First-principles data

At the HSE06 level, orthorhombic Zn5Te4S (Imm2, #44) shows a magnetic moment per formula unit of 0.00 μB.

At the r2SCAN level, hexagonal Pt3Li (P63/mmc, #194) shows a magnetic moment per formula unit of 0.00 μB.

At the r2SCAN level, orthorhombic CoTa2B2 (Immm, #71) shows a magnetic moment per formula unit of 0.00 μB.

According to r2SCAN, tetragonal NbTiSb (I4/mmm, #139) has a magnetic moment per formula unit of 0.00 μB.

According to r2SCAN, cubic ZnIrCrTi (F-43m, #216) (remark: another spin order may be lower) has a magnetic moment per formula unit of 3.0 μB.

At the r2SCAN level, orthorhombic ZnAuCa2 (Amm2, #38) shows a magnetic moment per formula unit of 0.00 μB.

At the r2SCAN level, CaBi2SiO6 (Cmc21) shows a magnetic moment per formula unit of 0.00 μB.

According to r2SCAN+rVV10, monoclinic U3AgCs2Se8 (Cm, #8) has a magnetic moment per formula unit of 1.06 μB.

At the r2SCAN level, U2Mo3Ge4 (P21/c) shows a magnetic moment per formula unit of 4.43 μB.

At the r2SCAN level, GdTc2P2 (I4/mmm) shows a magnetic moment per formula unit of 7.12 μB.

According to HSE06, orthorhombic Co2Zr2TiHfSi4 (C222, #21) (remark: another spin order may be lower) has a magnetic moment per formula unit of 3.60 μB.

According to r2SCAN, rhombohedral In4Pt3 (R-3m, #166) has a magnetic moment per formula unit of 0.00 μB.

At the r2SCAN level, RbFeSe2 (C2/c) shows a magnetic moment per formula unit of 0.00 μB.

According to r2SCAN+rVV10, triclinic Nb2CrSe6 (P-1, #2) has a magnetic moment per formula unit of 0.00 μB.

At the r2SCAN level, tetragonal Ni4MnGe6 (I-42m, #121) (remark: another spin order may be lower) shows a magnetic moment per formula unit of 4.44 μB.

According to r2SCAN+rVV10, trigonal PdTeSe (P3m1, #156) has a magnetic moment per formula unit of 0.00 μB.